compound, space group, case, method, remark, result
Ag3Au3Sn2, "Pmm2, orthorhombic", 1/1 SL, LAK, -, optical reflectance for 589 nm light 73.71 %; refractive index at 589 nm 2.089; 589 nm extinction coefficient 4.716; refractive index at 193 nm 1.105; 193 nm extinction coefficient 1.613
Li4NiAl4Si4, "P-43m, cubic", -, time-dependent r²SCAN, -, main EELS peak energy (TDDFT) 15.4 eV
Mg2Sn2As3P, C2, interstitial Na, r²SCAN+rVV10, -, lattice volume expansion due to a single sodium interstitial 21.8 Å3; Δμ_tot of the cell upon incorporation of a single Na atom 0.00 μ_B
amorphous Si33.33O66.67, -, "niobium substituting for silicon (NbSi), average over sites", DFT-HSE06, this method missed its lab check; a learned potential made the glass; HSE06 spreads holes too much in silica, "Et − EV, vertical transition +1 → 0 5.61 eV; vertical CTL (+1 → 0) depth from the CBM 1.88 eV; Et − EV, vertical transition 0 → +1 2.84 eV; vertical CTL (0 → +1) depth from the CBM 4.65 eV; Et − EV, vertical transition -1 → 0 4.20 eV; vertical CTL (-1 → 0) depth from the CBM 3.30 eV"
CaTi2WO8, "C2/m, monoclinic", -, DFT-r2SCAN, -, average net Bader charge per Ca atom 1.62 e; average net Bader charge per Ti atom 2.32 e; average net Bader charge per W atom 3.19 e; average net Bader charge per O atom -1.18 e
NaTl4In3Br8, R-3m, -, r²SCAN+rVV10, -, hull distance 56 meV/atom; cohesion energy 2.82 eV/atom; ρ 5.48 g/cm^3; formation energy per atom including spin-orbit coupling -0.878 eV/atom
ZrAuAl, "Pnma, orthorhombic", -, DFT-r2SCAN, -, average net Bader charge per Zr atom 1.57 e; average net Bader charge per Au atom -3.03 e; average net Bader charge per Al atom 1.46 e
LiBeSb, "P6_3mc, hexagonal", -, DFT-r2SCAN, -, average κL at 300 K 9.288 W m⁻¹ K⁻¹; κL perpendicular to c at 300 K 8.557 W m⁻¹ K⁻¹; average κL at 300 K (isotopically pure) 9.462 W m⁻¹ K⁻¹
ordered Al0.875In0.125P, "P-3m1, trigonal", -, HSE03, -, computed E_gap 0.00 eV
zinc-blende ZnSe, F-43m, -, DD-RSH-CAM with spin-orbit coupling, -, "computed bandgap difference (lowest direct − fundamental, DD-RSH-CAM) 0.00 eV"
AgSn2Sb3, Cc, -, r²SCAN+rVV10, -, C46 -4.9 GPa
La2Pt6AlGe, C2/m, -, DFT-r2SCAN, -, N(EF) including spin-orbit coupling 0.35 per eV per atom
CrMnFeGa, "I-4m2, tetragonal", -, DFT-r2SCAN, -, ρ 7.26 g/cm^3
Ca4Pd3, "C2/c, monoclinic", -, DFT-r2SCAN, -, worst-axis resistivity scaling figure of merit ρ0 × λ 33.1 ×10⁻¹⁶ Ω m²
SrPb5Te6, "C2/m, monoclinic", -, DFT-PBEsol, -, lowest optical phonon frequency at Γ (imaginary shown as negative) 34.55 1/cm
Sc2SbO, "Pmmn, orthorhombic", -, DFT-r2SCAN, -, worst-axis resistivity scaling figure of merit ρ0 × λ 236 ×10⁻¹⁶ Ω m²